Computed values

revPBE run on FeNiF4 (Cmmm) finished: unit-cell volume (Z = 2) = 150.2 Å³
r2SCAN+U run on CrReO₄F₂ (P1, no. 1) finished: unit-cell volume (8 atoms) = 98.32 Å³
DFT-r2SCAN run on RuCu (I4₁/amd, no. 141) finished: unit-cell volume = 100.6 Å³, number of atoms in the cell = 8
r2SCAN+U run on Na₃NiO₃ (P1̄, no. 2) finished: unit-cell volume = 188.4 Å³, number of formula units Z = 2
DFT-r2SCAN run on rubidium niobate (R3̄c, no. 167) finished: unit-cell volume (hexagonal axes) = 976.8 Å³, number of atoms in the cell = 60
DFT-r2SCAN run on PdAu₃Zn₄ (Pmma, no. 51) finished: unit-cell volume (Z = 2) = 242.9 Å³
DFT-PBEsol run on WN (Cm) finished: unit-cell volume (8 atoms) = 86.02 Å³, volume per atom = 10.75 Å³
DFT-PBEsol run on cobalt metavanadate (C2/m, no. 12) finished: unit-cell volume (Z = 2) = 224.7 Å³